Calculated properties

At the r²SCAN level, In3AuBa [I4mm] (+2% biaxial strain in the (110) plane, other dimensions held) shows a lowest zone-center optical phonon frequency (negative if imaginary) of 42.36 cm^-1. According to r²SCAN+rVV10, hexagonal BN(0001) on a Xe(111) substrate has a work of separation of 0.197 J/m2, a shortest film–substrate distance of 3.94 Å and an interface dipole potential step ΔV of -0.0284 eV.